Formula; Space group; Method; Result
Ge5C3; P-43m; PBE; "unit cell volume 118.9 Å³; number of atoms in the cell 8; volume per atom 14.86 Å³"
Sn6S3Se2Te; P2/m; PBEsol; "unit cell volume (12 atoms) 310.6 Å³; volume per atom 25.89 Å³"
CuScSe2; Pnma; r2SCAN; unit cell volume (16 atoms) 332.5 Å³
Ir21B6Sn2; Fm-3m; MACE-MPA-0 (machine-learned potential); unit cell volume (116 atoms) 1517 Å³
Ti2TaGa2C2; P-3m1; r2SCAN; "unit cell volume (Z = 1) 96.81 Å³; volume per atom 13.83 Å³"
CSi3; P3m1; WC; "unit cell volume 177.8 Å³; number of atoms in the cell 12"
NaAgO; P4/nmm; PBEsol; "unit cell volume 86.91 Å³; number of formula units Z 2"
BaSbO2Br; P4/nmm; r2SCAN+rVV10; "unit cell volume 212.9 Å³; number of formula units Z 2"
LiMo2O6; P42/mnm; r2SCAN; unit cell volume (18 atoms) 198.7 Å³
HgZn2S3; P63mc; MACE-MPA-0 (machine-learned potential); "unit cell volume 267.7 Å³; number of atoms in the cell 12; volume per atom 22.31 Å³"
MoPd3Ni; C2/c; EAM (force field); "unit cell volume (Z = 4) 293.1 Å³; volume per atom 14.66 Å³"
Rh4SnBi4Sb3; P1; r2SCAN+rVV10; unit cell volume (12 atoms) 278.5 Å³
Cs6Fe2O5; C2/m; r2SCAN+rVV10; unit cell volume (26 atoms) 648.7 Å³
BAlSbAs; Cm; PBEsol; unit cell volume (32 atoms) 654.5 Å³
Ta14MoW; Cmmm; PBEsol; "unit cell volume 557.1 Å³; number of atoms in the cell 32"
ZrCuSn; P63mc; PET-OMAD-S (machine-learned potential); unit cell volume (6 atoms) 109.6 Å³